First-principles data

| Compound | Space group | System | Theory | Result |
|---|---|---|---|---|
| Ag$_{2}$Rh$_{2}$TiS$_{6}$ | C2/m | - | r2SCAN | distance to the convex hull 64 meV/atom; crystal binding energy relative to isolated atoms 4.23 eV per atom; volumetric mass density 5.33 g cm⁻³ |
| La2Ti2O5Se2 | C2/m | - | r2SCAN | elastic stiffness constant C$_{11}$ 193 GPa; elastic stiffness constant C$_{12}$ -6.2 GPa; elastic stiffness constant C$_{13}$ 59.4 GPa; elastic stiffness constant C$_{22}$ 208 GPa; elastic stiffness constant C$_{23}$ 60.5 GPa; elastic stiffness constant C$_{33}$ 92.9 GPa |
| Mn$_{2}$PdAl$_{3}$ | P4/mmm | ferromagnetic configuration | r2SCAN | average DOS within approximately ±0.4 eV of the Fermi level 0.430 states/eV per atom; spin polarisation near the Fermi level -23.34 %; largest atomic spin magnetic moment 2.519 μ_B |
| Nb$_{4}$FeSi | P4/mcc | - | r2SCAN | bulk elastic modulus 187 GPa |
| Ni$_{2}$P$_{2}$Se$_{3}$S$_{3}$ | P1 | T/K = 300 | r2SCAN+rVV10 | percentage ratio of third-order to harmonic forces under classical thermal sampling 16; four-phonon percentage of the total scattering rate of heat-carrying phonons 4; Wigner coherence term as a percentage of total κ$_{L}$ 1 |
| SrY$_{2}$AgAu$_{2}$In$_{3}$ | Amm2 | - | r2SCAN | bare Drude plasma energy 3.69 eV; lowest principal unscreened plasma frequency 2.60 eV; lowest plasmon excitation energy 11.98 eV; −ε′/ε″ (633 nm) 0.32; solar absorptance α$_{s}$ (opaque) 39 %; visible transmittance T$_{vis}$ at a film thickness of 10 nm 27 % |
| Hf$_{2}$Au$_{2}$Zn$_{15}$ | R-3m | - | r2SCAN | Hf 5d partial density of states at the Fermi level per eV per Hf atom 0.89; Au 5d partial density of states at the Fermi level per eV per Au atom 0.050; Zn 3d partial density of states at the Fermi level per eV per Zn atom 0.006 |
| Ba2SnTeS5 | Cmc21 | - | r2SCAN+rVV10 | average volume of barium atoms by Bader partitioning 26.8 Å³; average volume of tin atoms by Bader partitioning 19.8 Å³; average volume of tellurium atoms by Bader partitioning 26.5 Å³; average volume of sulfur atoms by Bader partitioning 30.2 Å³ |